| crystal | symmetry | case | theory | energy of substitution [eV] |
|---|---|---|---|---|
| thallium hexafluorogermanate | Fm-3m | Cl_F, 1-in-24 replacement | r2SCAN | 2.2 |